1. rhombohedral BeCd6Se5Te2 (space group R3m, #160): HSE06 unit cell volume (hexagonal axes) 1213 Å³, number of atoms in the cell 42
2. tetragonal SrBi2Al2O7 (space group I4/mmm, #139): r²SCAN unit cell volume (Z = 2) 281.3 Å³
3. cubic MnZn (space group Pm-3m, #221): PBEsol cell volume (2 atoms) 25.32 Å³
4. monoclinic Li2Sn2Se3 (space group C2/m, #12): PBEsol volume of the unit cell (Z = 2) 326.7 Å³
5. hexagonal Hf3As2S3 (space group P-62m, #189): PBEsol cell volume V 158.3 Å³, number of formula units Z 1
6. layered LiCoO2 (space group R-3m): PBEsol+U unit cell volume (hexagonal axes) 93.99 Å³, number of atoms in the cell 12, volume per atom 7.832 Å³
7. cubic Zn2P (space group Fm-3m, #225): PBEsol cell volume (12 atoms) 201.3 Å³
8. MnP-type nickel monosilicide: PBE conventional cell volume (8 atoms) 97.82 Å³
9. tetragonal YMg2Si2 (space group P42/mnm, #136): r²SCAN unit cell volume (Z = 4) 413.0 Å³
10. Li2CaAg2As2 (space group R-3m): r²SCAN cell volume (hexagonal axes, 21 atoms) 394.8 Å³, volume per atom 18.80 Å³
11. triclinic Ni4CuAg (space group P-1, #2): EAM (force field) cell volume (6 atoms) 74.09 Å³
12. hexagonal Dy3NiAlS7 (space group P63, #173): PBE unit cell volume 486.0 Å³, number of atoms in the cell 24
13. hexagonal dihafnium sulfide (space group P63/mmc, #194): MS-B86bl cell volume 115.3 Å³, number of atoms in the cell 6, volume per atom 19.22 Å³
14. hexagonal Zr3Co2Cu3 (space group P-62m, #189): MACE-MPA-0 (machine-learned potential) volume of the conventional unit cell 127.8 Å³, number of atoms in the cell 8
15. CaCrH6 (space group R-3): r²SCAN unit-cell volume (hexagonal axes, Z = 3) 203.7 Å³
16. hexagonal Rb5AgSe3 (space group P-62m, #189): PET-MAD-S 1.6 (machine-learned potential) conventional cell volume 367.6 Å³, number of formula units Z 1
17. trigonal ordered AlP0.5Sb0.5 (space group P3m1, #156): PET-MAD-S 1.6+D3(BJ) (machine-learned potential) unit cell volume 97.82 Å³, number of atoms in the cell 4
18. Zr3AuN (space group Pm-3m): vdW-DF-C09 volume of the unit cell (Z = 1) 86.20 Å³
19. hexagonal MnRhGe (space group P63/mmc, #194): r²SCAN cell volume 86.34 Å³, number of atoms in the cell 6
20. monoclinic Rb2KCu3Cl6 (space group C2/m, #12): PBEsol unit cell volume 914.4 Å³, number of formula units Z 2, volume per atom 38.10 Å³
21. cubic CrGa (space group Fd-3m, #227): HSE06 cell volume (Z = 8) 253.2 Å³, volume per atom 15.82 Å³
22. monoclinic ordered MoS1.5Se0.5 (space group Pm, #6): SevenNet-l3i5+D3(BJ) (machine-learned potential) unit cell volume (6 atoms) 107.4 Å³
23. Cu16Mg7MnSn8Te32 (space group I-42m): r²SCAN+rVV10 unit cell volume 3768 Å³, number of atoms in the cell 128, volume per atom 29.44 Å³
24. cubic NaPb4B3N6 (space group Im-3m, #229): PBEsol volume of the unit cell (28 atoms) 424.8 Å³
25. trigonal MgZn2SeTe2 (space group P3m1, #156): PBEsol conventional cell volume (Z = 1) 165.6 Å³, volume per atom 27.60 Å³
26. Na2GeSe3 (space group P21/c): r²SCAN+rVV10 cell volume (Z = 4) 621.4 Å³
27. YInSe2 (space group P63/mmc): r²SCAN cell volume (Z = 2) 228.6 Å³
28. B2 TiRh (space group Pm-3m, #221): PET-MAD-S 1.6 (machine-learned potential) unit-cell volume (Z = 1) 29.61 Å³
29. trigonal AlBN2 (space group P3m1, #156): PBE unit-cell volume 33.41 Å³, number of formula units Z 1
30. Ta3VO6 (space group P1): PBE cell volume (Z = 2) 264.6 Å³
31. rhombohedral CaZnSe2 (space group R-3m, #166): r²SCAN cell volume (hexagonal axes, 12 atoms) 267.6 Å³
32. Ti4AlGeC2 (space group P-6m2): LDA unit cell volume (8 atoms) 104.0 Å³